Computed values

| Crystal | Method | Remark | Result |
|---|---|---|---|
| ML SnSe2/Ru(10-11) | r2SCAN+rVV10 | the sheet didn't stay whole | ideal work of separation (unrelaxed) 5.804 J/m2; interlayer distance 1.653 Å; contact work function 5.006 eV; vacuum level change (sheet-covered minus bare surface) 0.373 eV |
| ML MoS2/Bi(01-12) | r2SCAN+rVV10 | - | ideal work of separation (unrelaxed) 0.362 J/m2; interlayer distance 3.47 Å; contact work function 4.22 eV |
| ML Sb2Te3/Ta(111) | r2SCAN+rVV10 | the sheet didn't stay whole | ideal work of separation (unrelaxed) 4.95 J/m2; interlayer distance 1.33 Å; contact work function 3.91 eV; vacuum level change (sheet-covered minus bare surface) 0.741 eV |
| ML antimonene/Al(111) | r2SCAN+rVV10 | - | ideal work of separation (unrelaxed) 0.563 J/m2; interlayer distance 2.78 Å; contact work function 4.075 eV |